Calculations on Ca4Tl3Sn in P4/mmm, no. 123 with DFT (r2SCAN) yield a real part of the relative permittivity at 633 nm of -11 and an imaginary dielectric function ε2(633 nm) of 6.3.
Calculations on Y5Ge6 in Cmmm, no. 65 with DFT (r2SCAN) yield a real part of the relative permittivity at 633 nm of 3.0 and an imaginary dielectric function ε2(633 nm) of 15.
With DFT (r2SCAN), we obtain for Dy5NiPb3 in P6_3/mcm, no. 193 a real part of the relative permittivity at 633 nm of 2.4 and an imaginary dielectric function ε2(633 nm) of 16.
Calculations on Sc4Co3Ga16 in P4/mmm, no. 123 with DFT (r2SCAN) yield a real part of the relative permittivity at 633 nm of 6.1 and an imaginary dielectric function ε2(633 nm) of 29.
Calculations on Sm2Pd2In in P4/mbm with DFT (r2SCAN) yield a real part of the relative permittivity at 633 nm of -0.93 and an imaginary dielectric function ε2(633 nm) of 15.
Calculations on TiPt6Cu5 in Cmmm with DFT (r2SCAN) yield a real part of the relative permittivity at 633 nm of -2.7 and an imaginary dielectric function ε2(633 nm) of 27.
Calculations on Sr2Ge2Si in C2/m, no. 12 with DFT (r2SCAN) yield a real part of the relative permittivity at 633 nm of 6.9 and an imaginary dielectric function ε2(633 nm) of 12.
With DFT (r2SCAN), we obtain for Ca4PdAgAu2 in R-3m, no. 166 a real part of the relative permittivity at 633 nm of -9.0 and an imaginary dielectric function ε2(633 nm) of 11.
With DFT (r2SCAN), we obtain for HfCuGa in P-6m2, no. 187 a real part of the relative permittivity at 633 nm of -1.6 and an imaginary dielectric function ε2(633 nm) of 19.
Calculations on Zr2Pt4AlSi3 in P-4m2 with DFT (r2SCAN) yield a real part of the relative permittivity at 633 nm of 6.9 and an imaginary dielectric function ε2(633 nm) of 21.
With r2SCAN+rVV10, we obtain for Y4Bi2N in I4/mmm, no. 139 a real part of the relative permittivity at 633 nm of 2.6 and an imaginary dielectric function ε2(633 nm) of 5.6.
With DFT (r2SCAN), we obtain for Sc2ZrAl6 in P6/mmm, no. 191 a real part of the relative permittivity at 633 nm of 4.5 and an imaginary dielectric function ε2(633 nm) of 18.
Calculations on Zr2Ni3 in Cmce with DFT (r2SCAN) yield a real part of the relative permittivity at 633 nm of -7.4 and an imaginary dielectric function ε2(633 nm) of 31.